DFT results

Calculations on Cu2SnGeAs4 [I-4] with r2SCAN yield a spectral position of the reflectivity minimum of 600 nm and a minimum reflectance of the dip of 30 %. Calculations on Ti5Ge2Sb2 [Cmce] with r2SCAN yield a spectral position of the reflectivity minimum of 580 nm and a minimum reflectance of the dip of 41 %.